DFT results

formula; space group; case; theory; surface ionization energy [eV]
PtMgBa₃O₆(01-12) surface; R-3c; O termination above BaMg, from the bulk band edges; HSE; 4.60